Simulation summary

At the r²SCAN+rVV10 level, Mg6TiS8 in Fm-3m shows a unit cell volume of 1100 Å³ and a number of formula units Z of 4. At the GFN1-xTB (tight binding) level, GeSi3 in P-4m2 shows a unit cell volume of 90.20 Å³, a number of formula units Z of 1 and a volume per atom of 22.55 Å³.